DFT results

r2SCAN meta-GGA run on Mg2ZnGa3 in No. 8 finished: CIELAB lightness = 87, CIELAB a* = -1, colour coordinate b* = -3, chroma (C*ab) = 3
r2SCAN+rVV10 run on Y4SnSb2Se in No. 10 finished: CIELAB lightness = 67, CIELAB a* = 0.00, colour coordinate b* = 1, chroma (C*ab) = 1
r2SCAN meta-GGA run on AgAu7In2Sb2 in No. 12 finished: CIELAB lightness = 91, CIELAB a* = -1, colour coordinate b* = 6, chroma (C*ab) = 6
r2SCAN meta-GGA run on Hf2CoCuSn2 in No. 156 finished: CIELAB lightness = 75, CIELAB a* = -1, colour coordinate b* = -1, chroma (C*ab) = 1
r2SCAN meta-GGA run on Ru3Si in P4/mmm finished: CIELAB lightness = 81, CIELAB a* = 7, colour coordinate b* = -4
r2SCAN meta-GGA run on Pt2InAl in No. 194 finished: CIELAB lightness = 78, CIELAB a* = 3, colour coordinate b* = 1, chroma (C*ab) = 3
r2SCAN meta-GGA run on Fe3Al2Si in No. 164 finished: CIELAB lightness = 73, colour coordinate b* = 8
r2SCAN meta-GGA run on SrLa2Ru in P-3m1 finished: CIELAB lightness = 77, CIELAB a* = -2, colour coordinate b* = 3, chroma (C*ab) = 4
r2SCAN meta-GGA run on Y2Cu in No. 62 finished: CIELAB lightness = 77, CIELAB a* = -2, colour coordinate b* = 9, chroma (C*ab) = 9
r2SCAN meta-GGA run on La2CoAl8 in No. 123 finished: CIELAB lightness = 81, CIELAB a* = 2, colour coordinate b* = -2, chroma (C*ab) = 3
r2SCAN meta-GGA run on Ba2In4Sn3Ge in No. 115 finished: CIELAB lightness = 81, CIELAB a* = 0.00, colour coordinate b* = -4, chroma (C*ab) = 4
r2SCAN meta-GGA run on CsBaHg4 in No. 191 finished: CIELAB lightness = 72, CIELAB a* = -2, colour coordinate b* = 11, chroma (C*ab) = 11
r2SCAN meta-GGA run on ScZrRhPd in No. 216 finished: CIELAB lightness = 70, CIELAB a* = 5, colour coordinate b* = 16, chroma (C*ab) = 16
r2SCAN meta-GGA run on LaRh5SnP2 in No. 123 finished: CIELAB lightness = 76, CIELAB a* = -2, colour coordinate b* = -1, chroma (C*ab) = 2
r2SCAN meta-GGA run on YRu2Ge2 in No. 139 finished: CIELAB lightness = 72, CIELAB a* = 1, colour coordinate b* = 4, chroma (C*ab) = 4
r2SCAN meta-GGA run on NdOs4P12 skutterudite finished: CIELAB lightness = 71, CIELAB a* = 3, colour coordinate b* = 0.00, chroma (C*ab) = 3
r2SCAN meta-GGA run on HfZrGeC in No. 187 finished: CIELAB lightness = 77, CIELAB a* = 0.00, colour coordinate b* = 0.00, chroma (C*ab) = 0.00
r2SCAN meta-GGA run on HfNbMo4 in Cmmm finished: CIELAB lightness = 81, CIELAB a* = 0.00, colour coordinate b* = -1, chroma (C*ab) = 1
r2SCAN meta-GGA run on NiPd3Sb8 in No. 148 finished: CIELAB lightness = 84, CIELAB a* = 1, colour coordinate b* = -1, chroma (C*ab) = 1
r2SCAN meta-GGA run on CaCu3Ga5 in Cmcm finished: CIELAB lightness = 84, CIELAB a* = 1, colour coordinate b* = -1, chroma (C*ab) = 1
r2SCAN meta-GGA run on CaAgSn2 in No. 123 finished: CIELAB lightness = 88, CIELAB a* = -1, colour coordinate b* = 2, chroma (C*ab) = 2
r2SCAN meta-GGA run on CuNi2Te4 in No. 227 finished: CIELAB lightness = 78, CIELAB a* = -1, colour coordinate b* = 3, chroma (C*ab) = 3
r2SCAN meta-GGA run on La6Pd5Ag in Immm finished: CIELAB lightness = 78, CIELAB a* = -8, colour coordinate b* = 3, chroma (C*ab) = 8
r2SCAN meta-GGA run on Mg5CuAu6 in Immm finished: CIELAB lightness = 93, CIELAB a* = -1, colour coordinate b* = 2, chroma (C*ab) = 2